r2SCAN gives Na3PO4 in P21/m a volume per atom of 13.2 Å³ per atom.
r2SCAN+rVV10 predicts that NaHgBS3 in P-6c2 has a ΔHf of -0.66 eV per atom.
r2SCAN predicts that Fe2BO4 in Pnma has a ΔHf of -1.92 eV per atom.
r2SCAN gives K2CuAs in Cmcm an optical dielectric constant of 5.93, a lowest optical phonon frequency at Γ of 62 1/cm and a highest optical phonon frequency for q → 0 including the nonanalytic term of 286 1/cm.
r2SCAN gives Rb2GeCl2F4 in I4/mmm a density ρ of 3.53 g cm⁻³, an energy relative to competing phases of 23 meV atom⁻¹ and a cohesive energy of 3.80 eV per atom.
PBEsol predicts that NiCoSi2 in P4/mmm (on the lattice of RuCoSi2) has a lowest optical-branch frequency at the BZ center (negative for an imaginary mode) of 85.07 1/cm.
optB88-vdW predicts that cubic Laves phase LaAl2 in Fd-3m has a ΔHf of -0.52 eV per atom. In the lab, LaAl2 (Fd-3m) shows a formation enthalpy of -36.1 kcal/mol (298 K).
DD-RSH-CAM with spin-orbit coupling predicts that PbI2 in P-3m1 has a calculated electronic band gap of 2.61 eV. In experiments on PbI2 (hexagonal, P-3m1), the band gap is 2.32 eV (298 K).
PBE gives SiN in Cmc21 an elastic shear modulus of 90 GPa and an elastic modulus (E) of 228 GPa.
G0W0 with the Wannier-Mott model (from r2SCAN) predicts that alpha-TiNBr in Pmmn has a G0W0-BSE energy of the first direct exciton of 1.46 eV.
r2SCAN+U gives MgV5O6 in R-3m a ΔHf of -2.25 eV per atom.
PBEsol gives GaAlB2N4 in Cm (+3% uniaxial strain along [001]) a static dielectric constant κ of 10.8.
optB86b-vdW predicts that PdSc2RuTe2 in P-4m2 has a volume per atom of 20.9 Å³ per atom.
r2SCAN predicts that Ta4CoIr in I422 has a density ρ of 16.49 g cm⁻³, an energy relative to competing phases of 108 meV atom⁻¹, a cohesive energy of 7.60 eV per atom and a D(EF) of 0.79 per eV per atom.
r2SCAN gives YTe2 in P4/nmm a density ρ of 6.48 g cm⁻³, an energy relative to competing phases of 71 meV atom⁻¹, a cohesive energy of 4.23 eV per atom and a D(EF) of 0.16 per eV per atom.
PBEsol predicts that HfNbB2 in R-3m has a Debye temperature ΘD from the average sound velocity of 513.7 K.
r2SCAN predicts that HfTiN2Cl2 in Pmm2 has a high-frequency dielectric constant ε∞ (r2SCAN) of 6.06.
PET-MAD-S 1.6 (machine-learned potential) gives TaSiB2 in R-3m (remark: without LO-TO splitting) a top zone-centre optical mode of 576 1/cm.
r2SCAN+SOC gives the (110) surface of TiZrN2 in P4/mmm (6.6 Å film) (remark: doubtful: it includes the strain energy of another functional's geometry) a surface energy per unit area of 1.46 J m⁻².
r2SCAN predicts that TlAcSe2 in R-3m (remark: without LO-TO splitting) has a top zone-centre optical mode of 141 1/cm.
r2SCAN gives AlB2-type TaB2 in P6/mmm (at p = 2 GPa) a mean density of states in a window of roughly ±0.2 eV centred on EF of 0.315 states/eV per atom, a Fermi velocity averaged over the Fermi surface of 9.152 10⁵ m/s, an unscreened plasma energy averaged over polarisation directions of 9.400 eV, a Drude ħω_p (ab-plane component) of 9.257 eV, an ωp ∥ c of 9.680 eV and a mean ρ0 × λ over crystal directions of 5.701 10⁻¹⁶ Ω m².
HSE06@PBE gives MgZnSe2 in P3m1 a calculated smallest valence-to-conduction band gap at the same k-point of 2.654 eV.
HSE06 predicts that RbCoO2 in Cmcm has a calculated smallest direct band-gap energy Eg,dir of 3.94 eV.
LDA gives fluorite-type CoSi2 in Fm-3m ([110] axis strained by +2%, remaining dimensions unchanged) a mean density of states in a window of roughly ±0.2 eV centred on EF of 0.343 states/eV per atom, a Fermi velocity averaged over the Fermi surface of 7.385 10⁵ m/s, an E_strain of 4.847 meV atom⁻¹ and a uniaxial normal stress (compression negative) of 6.266 GPa.
r2SCAN predicts that Y2Mo3Sn4 in Immm has a ΔHf of -0.39 eV per atom.
r2SCAN predicts that CsGeBr3 in Cmc21 has a ΔHf of -1.22 eV per atom.
SevenNet-l3i5 (machine-learned potential) gives In2GaAlO4 in P-3m1 a Hill shear modulus of 59.42 GPa, a Hill-averaged Young's modulus of 151.6 GPa, an elastic tensor component C11 of 217.9 GPa, an elastic tensor component C12 of 83.99 GPa, an elastic tensor component C13 of 0.40 GPa and an elastic tensor component C33 of 421.0 GPa.
SevenNet-0 (machine-learned potential) gives YGa4N5 in R-3m a lowest optical-branch frequency at the BZ center (negative for an imaginary mode) of -129.1 1/cm.
PBEsol predicts that Sc4Mn7Al in P-3m1 has a volume per atom of 13.8 Å³ per atom.
PBEsol predicts that InBPSb in R3m (+1.5% biaxial strain in the (0001) plane) has an elastic tensor component C13 of 32.62 GPa, an elastic tensor component C33 of 173.9 GPa, an elastic tensor component C44 of 37.21 GPa, an E_strain of 4.601 meV atom⁻¹, an average in-plane stress (σxx + σyy)/2 (tensile > 0) of 2.374 GPa and a ν (Hill average) of 0.235.
r2SCAN gives BInN2 in I-42d a conduction-band effective mass of 0.32 m0.
r2SCAN gives HfNiGe in F-43m a conduction-band effective mass of 0.65 m0.